Simulation summary

CdHgS$_2$(10-10) surface (R-3m), 5.9 Å film | MACE-MPA-0 (machine-learned potential) | surface energy γ: 0.2 J m-2
ThCo2Ni3 (Cmmm), (131) surface | DFT-r2SCAN | surface energy γ: 2.0 J m-2
Ag3BiSe4 (C2/m), (021) surface | r2SCAN+rVV10 | surface energy γ: 0.6 J m-2
Rb2OsF6 (Fm-3m), (111) surface, 14.9 Å film | DFT-r2SCAN (remark: doubtful: the cells may be in different spin or electronic states, so their differences needn't come from the stated change) | surface energy γ: 0.0 J m-2
La$_{10}$S$_{19}$(101) surface (P4$_2$/n), top layer a half-occupied layer of S, then LaS | DFT-r2SCAN | surface energy γ: 0.8 J m-2
FeCu$_2$Al$_7$(111) surface (P4/mnc), no spin | DFT-r2SCAN | surface energy γ: 1.5 J m-2
Ti$_2$Sn(10-10) surface (P6$_3$/mmc), top layer a half-occupied layer of Ti, then TiSn | DFT-r2SCAN | surface energy γ: 1.8 J m-2
Ba$_8$Zr$_3$Sb$_4$O$_{24}$(100) surface (I4/mmm) | DFT-r2SCAN | surface energy γ: 1.2 J m-2
FeN2 (Pnnm), (100) surface, ending in N over Fe | DFT-r2SCAN | surface energy γ: 1.6 J m-2
MgBe$_4$Se$_5$(310) surface (I-4) | r2SCAN+rVV10 | surface energy γ: 0.8 J m-2
Cr$_3$Mn$_2$(110) surface (I4/mmm) | r2SCAN+rVV10 | surface energy γ: 2.2 J m-2
BaYCl$_5$(11-1) surface (C2/c) | DFT-r2SCAN | surface energy γ: 0.2 J m-2
Bi4Si3O12 (I-43d), (211) surface | DFT-r2SCAN | surface energy γ: 1.0 J m-2
potassium lanthanum hexacyanoferrate(II) (KLaFe(CN)$_6$) (P-31c), (10-12) surface plane, top layer N, then N (out of C$_2$N), 2 C (out of C$_2$N) and N | DFT-r2SCAN | surface energy γ: 0.5 J m-2
CsRbPdGe$_2$(103) surface (Pmma) | r2SCAN+rVV10 | surface energy γ: 0.4 J m-2
Y2C electride (R-3m), (10-11) surface, 15.2 Å film | MS-B86bl (remark: doubtful: it includes the strain energy of another functional's geometry) | surface energy γ: 1.2 J m-2